[HSE06] Rh2MnTeO8 (space group P2/m, no. 10): computed band gap in one spin channel = 1.40 eV
[r²SCAN] GaScGe2 (space group I4/mmm, no. 139): average volume per atom = 17.6 Å^3/atom
[r²SCAN] Nb3O7F (space group Cmmm): average net Bader charge per Nb atom = 2.94 e, average net Bader charge per O atom = -1.16 e, average net Bader charge per F atom = -0.72 e
[r²SCAN] SnCdAs2 (space group Pmn21, no. 31): average DOS within approximately ±0.4 eV of the Fermi level = 0.071 states/eV per atom, energy relative to the I-42d ordering = 49.76 meV per atom
[r2SCAN+U+rVV10] Ag2CrBr6 (space group P-1): plasma frequency = 0.63 eV, root-mean-square Fermi velocity = 1.14 ×10⁵ m/s, λ × ρ_0 = 155 ×10⁻¹⁶ Ω m², ω_p,min = 0.31 eV, max. plasma freq. = 0.88 eV, ρλ along the most favorable axis = 86.5 ×10⁻¹⁶ Ω m²
[r2SCAN+U+rVV10] Tl3Mn2Cl2F5 (space group I4/mmm): Neel temperature = 38 K, magnetic ordering temperature in the mean-field approximation = 77 K, Θ_CW = -85 K, energy span of the magnon dispersion = 8.0 meV, highest magnon speed = 3.2 km s⁻¹
[HSE06] CaGeO3 wollastonite, strontium substitutional on calcium (site 3 of 3), substituted fraction x = 1/6: substitutional energy = 0.18 eV
[PBEsol] Lu2Se3 (space group P21/m, no. 11) (remark: without LO-TO splitting): top zone-centre optical mode = 220 cm^-1
[r2SCAN+rVV10 and r2SCAN] Ag3InGa2Se6 (space group I-4): largest longitudinal component of the piezoelectric stress tensor in any direction = 0.30 C/m², absolute value of the hydrostatic piezoelectric charge coefficient = 0.0 pC/N, max. thickness-mode k² = 1.1 %, maximum effective transverse piezoelectric stress constant of a clamped thin film = 0.42 C/m²
[r2SCAN+U+rVV10] Cs3AgCu2Cl8 (space group C2/m): distance to the convex hull = 42 meV per atom, density = 3.70 g cm⁻³
[r²SCAN] Hf4NSe5 (space group C2/m): ε_2^inter(0.5 eV) = 8.6, ε_2^inter(0.75 eV) = 3.0, ε_2^inter(1 eV) = 3.1, ε_2^inter(1.25 eV) = 5.9, ε_2^inter(1.5 eV) = 7.9, ε_2^inter(2 eV) = 13
[r²SCAN] RhInO3 (space group Pnma, no. 62): O 2p PDOS per atom integrated over occupied states = 4.9, occupied O 2p band center relative to the valence band maximum = -4.46 eV